Calculated properties

Calculations on Li4H16As3PC4O12 (#1) with r²SCAN+rVV10 yield a cell volume V of 408.0 Å³ and a number of atoms in the cell of 40.

Calculations on PbGe3Te4 (Pm) with r²SCAN-L yield a cell volume V of 248.1 Å³ and a number of formula units Z of 1.

Calculations on rock-salt lead monoselenide with GFN1-xTB (tight binding) yield a volume of the conventional unit cell (Z = 4) of 207.8 Å³ and a volume per atom of 25.98 Å³.

With DFT (PBEsol), we obtain for Ni4Co5WTa2 (#25) a volume of the unit cell of 138.9 Å³ and a number of atoms in the cell of 12.

With OFR2, we obtain for PdTa (#123) a unit cell volume (Z = 1) of 31.67 Å³ and a volume per atom of 15.83 Å³.

Calculations on Al3FeZr2 (#194) with DFT (r2SCAN) yield a conventional cell volume of 203.8 Å³ and a number of atoms in the cell of 12.

Calculations on hafnium(II) oxide (#109) with CHGNet 0.3.0 (machine-learned potential) yield a unit cell volume of 98.84 Å³ and a number of formula units Z of 4.

Calculations on ZnMo3 (#223) with DFT (r2SCAN) yield a unit cell volume of 119.8 Å³, a number of formula units Z of 2 and a volume per atom of 14.97 Å³.